DFT results

formula, space group, theory, remark, result
B2 PdAl, "Pm-3m, cubic", PET-OMat-S (machine-learned potential), -, unit cell volume (2 atoms) 29.11 Å³
Ni2Si, "Fm-3m, cubic", PBEsol, -, cell volume V 145.1 Å³; number of formula units Z 4; volume per atom 12.09 Å³
KH2PO4, "Cc, monoclinic", r2SCAN, -, volume of the unit cell (Z = 16) 1560 Å³; volume per atom 12.19 Å³
CsRbAuF6, "Cm, monoclinic", r2SCAN, -, conventional cell volume 324.8 Å³; number of formula units Z 2
K6ScHf2Te6Cl3, "P-31m, trigonal", r²SCAN+rVV10, -, volume of the conventional unit cell (Z = 1) 550.1 Å³
GeSi2N4, "Cc, monoclinic", PET-OMAD-S (machine-learned potential), -, cell volume V 284.4 Å³; number of formula units Z 4
Sr6Nb7O21, "R-3, rhombohedral", r2SCAN, -, volume of the conventional unit cell (hexagonal axes) 1360 Å³; number of atoms in the cell 102; volume per atom 13.33 Å³
CuP3O9, P212121, r2SCAN, -, unit cell volume (Z = 4) 581.4 Å³
LiMg2BC2, P42/mnm, PBE, -, unit cell volume (12 atoms) 142.2 Å³
FePt, "Pm-3m, cubic", PET-OMat-S (machine-learned potential), not the ground state, unit cell volume (Z = 1) 28.39 Å³; volume per atom 14.20 Å³
Sn3GeO8, "I-42m, tetragonal", rigid-ion Morse (force field), -, volume of the unit cell 269.6 Å³; number of formula units Z 2; volume per atom 11.23 Å³
BaSrF2Br2, "P4mm, tetragonal", r2SCAN, -, cell volume V 142.1 Å³; number of formula units Z 1
Fe3V(PO4)6, "R3, rhombohedral", r²SCAN+U, -, unit cell volume (hexagonal axes) 1329 Å³; number of atoms in the cell 102; volume per atom 13.03 Å³
Mo2SSe2Te, "P3m1, trigonal", rev-vdW-DF2, -, volume of the conventional unit cell 125.1 Å³; number of formula units Z 1; volume per atom 20.85 Å³
LiBiBr4, "P2/c, monoclinic", r²SCAN+rVV10, -, cell volume V (12 atoms) 352.6 Å³
GeSiO4, "Cmmm, orthorhombic", MACE-MPA-0 (machine-learned potential), -, unit cell volume 106.4 Å³; number of atoms in the cell 12
CaMgGe, "P4/nmm, tetragonal", PET-MAD-S 1.6 (machine-learned potential), -, unit cell volume (Z = 2) 141.1 Å³
SnCd3STe3, "Pm, monoclinic", PBEsol, -, unit cell volume 211.0 Å³; number of formula units Z 1; volume per atom 26.37 Å³
Cd2TeS, "P-4m2, tetragonal", Stillinger-Weber (force field), -, unit-cell volume 116.5 Å³; number of atoms in the cell 4
Na2Ba3HgPo2Te2, R-3m, r²SCAN+rVV10, -, "unit cell volume (hexagonal axes, Z = 3) 1124 Å³"
HgZnGe2As4, I-4, r²SCAN+rVV10, -, volume of the unit cell (16 atoms) 377.8 Å³
CdIn2PbO6, "R3, rhombohedral", MACE-MPA-0 (machine-learned potential), -, "unit-cell volume (hexagonal axes, 30 atoms) 415.0 Å³; volume per atom 13.83 Å³"
Ni7AlP, "Pmmm, orthorhombic", r2SCAN, -, unit cell volume (Z = 2) 198.9 Å³
Ga3AsTe3, "R3m, rhombohedral", r2SCAN, doubtful: it relaxed to a cell whose proportions differ from the given one's by over 8%, unit cell volume (hexagonal axes) 662.0 Å³; number of formula units Z 3
LaPd2Ga, "R-3m, rhombohedral", PBEsol, -, cell volume (hexagonal axes) 240.6 Å³; number of atoms in the cell 12
YPd2CuGa2, "P-3m1, trigonal", r2SCAN, -, cell volume V 102.7 Å³; number of formula units Z 1
Ba4Sc3TcO12, "P4/mmm, tetragonal", r2SCAN, -, unit-cell volume 280.6 Å³; number of formula units Z 1; volume per atom 14.03 Å³
W3MoO12, "Pmmm, orthorhombic", PBE, -, volume of the unit cell (16 atoms) 224.8 Å³
KTi3Bi5, "P6/mmm, hexagonal", r²SCAN+rVV10, -, unit cell volume (9 atoms) 261.6 Å³
SiTe2, "I-42d, tetragonal", r²SCAN+rVV10, -, conventional cell volume 398.0 Å³; number of formula units Z 4
InGaBi2, P-4m2, PBEsol, -, unit cell volume 139.1 Å³; number of formula units Z 1; volume per atom 34.77 Å³
galena (PbS), "Fm-3m, cubic", PBEsol, -, unit cell volume (Z = 4) 204.7 Å³